Crystal & Space group & System & Theory & Result \\
\hline
CaAl$_{2}$As$_{2}$ & P6$_{3}$/mmc & same cell size and shape as CaTl$_{2}$As$_{2}$ & HSE06 & calculated minimum direct energy gap 0.338 eV \\
h-BN & P63/mmc & interstitial Si & r2SCAN+rVV10 with HSE06 band edges & charge-state transition level (2+/+) referenced to the VBM 1.88 eV; charge-state transition level (2+/+) under the CBM 3.64 eV; charge-state transition level (+/0) referenced to the VBM 2.55 eV; donor ionization energy (+/0) 2.97 eV; acceptor ionization energy (0/-) 3.86 eV; charge-state transition level (0/-) under the CBM 1.66 eV \\
CoCu & P$\bar{3}$m1 & - & PBEsol & V/N 11 Å3/atom \\
ZrVCo & Imma & - & r2SCAN & interband ε$_{2}$ at 3 eV 20; interband ε$_{2}$ at 5 eV 9.7 \\
LiAlSn$_{2}$O$_{6}$ & R3 & - & PBEsol & softest optical mode frequency at q = 0 (negative if unstable) 171.0 cm^-1; average high-frequency dielectric constant 4.157; directionally averaged long-wavelength refractive index 2.039; signed birefringence (n$_{ε}$ − n$_{ω}$) -0.011 \\
LaCu$_{3}$S$_{3}$ & P$\bar{3}$1m & evaluated at temperature T = 300 K & r2SCAN & phonon frequency below which 50% of the heat is carried 42 cm^-1; phonon frequency below which 90% of the heat is carried 78 cm^-1 \\
Sr2SnGeSe5 & Cmc21 & - & r2SCAN+rVV10 & V/N 27 Å3/atom \\
Ca$_{9}$In$_{3}$O$_{2}$ & C2/m & neutral Va$_\text{In}$ defect, In-rich chemical potentials, position 4i, (x, y, z) = (0.16, 0, 0.66) & r2SCAN & unrelaxed defect formation energy 2.48 eV; ΔM$_{net}$ -0.1 μB \\